PET-OMat-S (machine-learned potential) run on Nb6NiBi2 [P-62m, No. 189] (remark: without LO-TO splitting) finished: ω_max(Γ) = 246 cm-1
GGA-PBEsol run on In5As4Sb [I-4, No. 82], [001]–[110] shear strain: +3.6% (remark: without LO-TO splitting) finished: ω_max(Γ) = 218 cm-1